r2SCAN run on F2Mg in I4_1/amd, #141 finished: Pugh's ratio B/G = 2.33, speed of sound (longitudinal) = 6.59 km s⁻¹, vt = 3.44 km s⁻¹, mean acoustic wave velocity = 3.85 km s⁻¹, ΘD = 501 K, theoretical minimum κL = 1.4 W/(m K) [experiment: F2Mg (rutile, P42/mnm): longitudinal speed of sound 7.4 km/s (polycrystal), transverse speed of sound 4.14 km/s (polycrystal), Debye temperature 602 K (from elastic constants)]
r2SCAN+U run on monoclinic BiMnO3 in C2/c, #15 finished: Pugh's ratio B/G = 1.80, speed of sound (longitudinal) = 4.70 km s⁻¹, vt = 2.66 km s⁻¹, mean acoustic wave velocity = 2.95 km s⁻¹, ΘD = 379 K, theoretical minimum κL = 1.0 W/(m K)
r2SCAN+rVV10 run on C18H16O4S2 in P-1, #2 finished: Pugh's ratio B/G = 2.29, speed of sound (longitudinal) = 3.69 km s⁻¹, vt = 1.94 km s⁻¹, mean acoustic wave velocity = 2.17 km s⁻¹, ΘD = 307 K, theoretical minimum κL = 0.95 W/(m K)
r2SCAN run on AgPdZn6 in P-6m2, #187 (remark: metallic, and in good metals electrons carry most of the heat) finished: Pugh's ratio B/G = 3.04, speed of sound (longitudinal) = 4.36 km s⁻¹, vt = 2.09 km s⁻¹, mean acoustic wave velocity = 2.35 km s⁻¹, ΘD = 288 K, theoretical minimum κL = 0.81 W/(m K)